Computed values

When Sr2MnN3 [Cmcm] is calculated with r2SCAN, the total magnetic moment per formula unit is 0.00 μB.
We ran r2SCAN on Ca4FeVO8 [Cmmm] and found that its magnetic moment is 0.00 μB per formula unit.
We ran r²SCAN+rVV10 on Li4CoO2F3 [R-3m] and found that its net moment is 0.00 μB/formula unit.
We ran r2SCAN on Bi16NiPtTi14O56 [C2] and found that its magnetic moment is 0.00 μB/formula unit.
When InGeAsO6 [P312] is calculated with r2SCAN, the total spin moment is 0.00 μB/formula unit.
We ran HSE06 on Tl2HfO2F2 [P-3m1] and found that its total spin moment is 0.00 μB per formula unit.
When V2MoCr [Imm2] is calculated with r2SCAN, the net magnetic moment per formula unit is 0.14 μB.
When Cu2In3 [P-3m1] is calculated with r2SCAN, the magnetic moment per formula unit is 0.00 μB.